r2SCAN+rVV10 run on rocksalt europium monotelluride (#225) finished: energy of formation = -2.0 eV/atom; vs measured: formation enthalpy = -389.9 kJ/mol (rock-salt, 298 K)
r2SCAN+rVV10 run on HgAu2Se2 (Cmce) finished: density = 9.60 g/cm³, energy above competing phases = 34 meV/atom, cohesive energy = 2.86 eV/atom